compound & method & valence offset (film less substrate) [eV] & conduction offset (film less substrate) [eV] \\
\hline
R-3m NiCl2(0001) on Cmcm BaZnOS(110) & r²SCAN+rVV10 with HSE06 band edges & -2.72 & -1.87 \\